DFT results

With r2SCAN, we obtain for Au3In with Ag on 5 of 18 Au sites a reaction volume change ΔV/V_0 (elements → compound) of -6.55 %, a formation enthalpy of -0.1534 eV/atom and an energy above competing phases of -0.0133 eV/atom.

Calculations on PtTiGa [P6_3/mmc] with PBEsol+DMFT yield a Sommerfeld constant of 8.757 mJ/(mol K²).

With r2SCAN, we obtain for Y2SbO2 [I4/mmm] an energy above hull (E_hull) of 0.0 meV per atom, an E_coh of 6.27 eV atom⁻¹, a density of states at the Fermi level of 0.13 per eV per atom, a Sommerfeld constant without mass enhancement of 1.50 mJ/(mol K²), a density of 5.61 g/cm³ and an E_form (SOC) of -2.976 eV atom⁻¹.

With r2SCAN, we obtain for Ti9Cr4Co [P6_3/mmc] an energy above hull (E_hull) of 68 meV per atom, an E_coh of 4.34 eV atom⁻¹, a density of states at the Fermi level of 0.94 per eV per atom, a Sommerfeld constant without mass enhancement of 30.9 mJ/(mol K²) and a density of 5.28 g/cm³.